{"formula": "tetragonal intermetallic Nb5Co", "sg": "P4/mmm", "xc": "PET-OMat-S (machine-learned potential)", "conventional cell volume [Å³]": 102.4, "number of formula units Z": 1, "volume per atom [Å³]": 17.07}
{"formula": "hexagonal sodium gold niobium oxide Na2AuNbO2", "sg": "P-6m2", "xc": "r²SCAN", "unit cell volume (6 atoms) [Å³]": 82.02}
{"formula": "hexagonal SnZr4B2N2", "sg": "P-6m2", "xc": "r²SCAN", "volume of the conventional unit cell (9 atoms) [Å³]": 123.7}
{"formula": "KNaRe2O8", "sg": "C2/m", "xc": "r²SCAN", "unit cell volume (24 atoms) [Å³]": 397.2, "volume per atom [Å³]": 16.55}
{"formula": "monoclinic tantalum vanadium cobalt germanide TaV3Co4Ge4", "sg": "Pm", "xc": "MACE-MPA-0 (machine-learned potential)", "cell volume [Å³]": 159.3, "number of formula units Z": 1}
{"formula": "monoclinic NiZnSi2O6", "sg": "C2/c", "xc": "HSE06", "volume of the conventional unit cell (Z = 4) [Å³]": 435.6}
{"formula": "Ag2CuPS4", "sg": "I-4", "xc": "GGA-PBEsol", "unit cell volume (Z = 2) [Å³]": 308.1}
{"formula": "γ-titanium aluminide", "sg": "P4/mmm", "xc": "EAM (force field)", "volume of the unit cell (Z = 1) [Å³]": 33.46}